First-principles data

Formula & Space group & System & experimental value & Theory & Remark & Result \\
\hline
monoclinic SnCdAg$_2$Se$_3$S & Cm & - & - & r2SCAN+rVV10 & - & mass per unit volume 5.58 g/cm³; decomposition energy (negative if stable) 18 meV atom⁻¹; atomisation energy per atom 3.18 eV per atom \\
orthorhombic ZnSeO$_3$ & Pbca & - & - & r2SCAN meta-GGA & - & linear thermal expansion coefficient α$_a$ at 300 K 27.0 ×10⁻⁶ K⁻¹; thermal expansion coefficient along the b axis at 300 K -6.7 ×10⁻⁶ K⁻¹; axial thermal expansivity α$_c$ at 300 K 16.5 ×10⁻⁶ K⁻¹ \\
monoclinic RhOsTh$_4$Te$_2$ & P2/m & - & - & r2SCAN+rVV10 & - & average Bader charge of Th 1.67 e; average Bader charge of Os -2.23 e; average Bader charge of Rh -1.99 e; average Bader charge of Te -1.22 e \\
Pm-3m RbMnF$_3$(100) with an I4/mcm Ba$_3$TiS$_5$(001) overlayer & - & - & - & r2SCAN+rVV10 with HSE06 band edges & - & valence-band offset (Ba$_3$TiS$_5$ minus RbMnF$_3$) 2.72 eV; conduction-band offset (Ba$_3$TiS$_5$ minus RbMnF$_3$) -0.56 eV \\
hexagonal WSeS & P-6m2 & sulfur self-interstitial, in the growth that favours it most & - & r2SCAN+rVV10 with HSE06 band edges & further charges may be stable & ΔE$_f$(q = 0) with the Fermi energy at the VBM 3.69 eV; ΔE$_f$(q = -1) with the Fermi energy at the VBM 5.44 eV; ΔE$_f$(q = -2) with the Fermi energy at the VBM 6.56 eV \\
hexagonal W$_4$Hf$_9$Se & P6$_3$/mmc & - & - & r2SCAN meta-GGA & - & formation enthalpy -0.27 eV per atom \\
tetragonal Al$_2$CaSiS$_6$ & P4/ncc & - & - & r2SCAN, harmonic & - & r2SCAN-calculated lowest optical vibrational frequency at Γ (minus sign for imaginary modes) 54 cm^-1; highest Γ-point phonon frequency without LO-TO splitting (r2SCAN) 585 cm^-1; lowest phonon frequency at cell-doubling wave vectors from r2SCAN (negative values denote imaginary modes) 29 cm^-1; largest imaginary phonon frequency (r2SCAN, given as negative, 0 if none) 0 cm^-1; r²SCAN maximum phonon frequency ω$_{max}$ 585 cm^-1; avg. phonon freq. (DFT, r2SCAN) 269 cm^-1 \\
Pnma CaH$_2$(001) contacted by Pnma PtGe(011) & - & - & - & r2SCAN+rVV10 with HSE06 band edges & this method failed a lab check: a barrier's change between two metals on one substrate & barrier height Φ$_{Bn}$ 1.43 eV; barrier height Φ$_{Bp}$ 2.70 eV \\
tetragonal SrK$_2$P$_4$O$_{12}$ & I-4 & fluorine-for-oxygen substitution, site 8g at 0.11 0.69 0.04 & - & HSE06 hybrid DFT & - & transition level ε(+/-) measured from the VBM 5.00 eV; transition level ε(+/-) measured down from the CBM 2.64 eV \\
monoclinic YBa$_2$CsI$_8$ & P2/m & - & - & r2SCAN+rVV10 & - & Ba quadrupolar coupling magnitude 31.5 MHz; frequency of the uppermost Ba NQR line 16.0 MHz; EFG tensor eigenvalue V$_{zz}$ for Y 3.14 ×10²¹ V/m²; quadrupole asymmetry parameter for yttrium 0.37 \\
rhombohedral Au$_2$PtNiBa$_6$ & R3 & - & - & r2SCAN meta-GGA & - & EFG tensor eigenvalue V$_{zz}$ for Ni 0.43 ×10²¹ V/m²; quadrupole asymmetry parameter for nickel 0.00; Ni quadrupolar coupling magnitude 1.67 MHz; frequency of the uppermost Ni NQR line 0.835 MHz \\
rhombohedral PbCsF$_3$ & - & hole-type charge carriers & - & HSE06+SOC & - & largest ratio of power factor to scattering time at 900 K with a thermopower of at least 100 μV/K in magnitude 17 ×10¹⁰ W/(m K² s) \\
Mg2MnWO6 & R3 & - & - & HSE06 hybrid DFT & - & magnetic moment 0.00 μ_B/atom \\
4H SiC(10-10) with a P4$_2$/mnm MgF$_2$(110) overlayer & - & - & - & r2SCAN+rVV10 with HSE06 band edges & - & valence-band offset (MgF$_2$ minus SiC) -5.57 eV; conduction-band offset (MgF$_2$ minus SiC) 0.92 eV \\
tetragonal Sc$_2$Ba$_3$H$_2$O$_5$ & I4/mmm & at 600 K & - & r2SCAN meta-GGA & - & median phonon MFP for thermal transport 30 nm; thermal-conductivity-weighted median phonon group velocity 2.6 km s⁻¹; median τ$_{ph}$ (heat carriers) 9.3 ps \\
Rh(111)/brookite-structured TiO$_2$(110) & - & - & Rh on TiO2 (rutile): Schottky barrier for electrons = 0 eV (n-type, in hydrogen atmosphere) & r2SCAN+rVV10 with HSE06 band edges & - & barrier height Φ$_{Bn}$ 0.65 eV \\
ScSnO2F & P4mm & - & - & r2SCAN meta-GGA & - & EFG tensor eigenvalue V$_{zz}$ for O 3.29 ×10²¹ V/m²; quadrupole asymmetry parameter for oxygen 0.39; O quadrupolar coupling magnitude 2.04 MHz; frequency of the uppermost O NQR line 0.594 MHz; EFG tensor eigenvalue V$_{zz}$ for F 3.03 ×10²¹ V/m²; quadrupole asymmetry parameter for fluorine 0.00 \\
(11-2)-oriented monoclinic V$_4$CsO$_8$ surface & Cm & - & - & r2SCAN meta-GGA & may be polar & surface energy per unit area 0.44 J/m2 \\
(110)-oriented sodalite-type Al$_6$Ca$_4$O$_{13}$ surface & - & atoms: as cut & - & DD-RSH-CAM, as a correction to r2SCAN & a learned potential puts a cut that couldn't be used 0.45 J/m² lower & surface DD-RSH-CAM ionization potential 9.08 eV; surface EA (DD-RSH-CAM) 1.10 eV \\
LuBiO2 & R-3m & - & - & r2SCAN meta-GGA & - & mass per unit volume 9.86 g/cm³; decomposition energy (negative if stable) 114 meV atom⁻¹; atomisation energy per atom 5.64 eV per atom; density of states at the Fermi level 0.11 per eV per atom \\
orthorhombic Pd$_5$La$_2$Sb$_3$ & Cmc2$_1$ & - & - & r2SCAN meta-GGA & - & N_5d(E$_F$) of La in states/(eV·La atom) 0.42; N_4f(E$_F$) of La in states/(eV·La atom) 0.059; N_4d(E$_F$) of Pd in states/(eV·Pd atom) 0.28; N_5s(E$_F$) of Sb in states/(eV·Sb atom) 0.027; N_5p(E$_F$) of Sb in states/(eV·Sb atom) 0.41 \\
Sc2PdAuGa4 & Amm2 & - & - & r2SCAN meta-GGA & - & incompressibility 116 GPa \\
triclinic OsAg$_2$KCl$_8$ & P-1 & - & - & r2SCAN+rVV10 & - & E above hull 66 meV atom⁻¹; atomisation energy per atom 3.12 eV per atom; mass per unit volume 4.12 g/cm³; ΔH$_f$ (incl. SOC) -0.923 eV per atom \\
ZnGa12O19 & R-3 & - & - & r2SCAN meta-GGA & - & atomic volume 10.5 Å^3/atom \\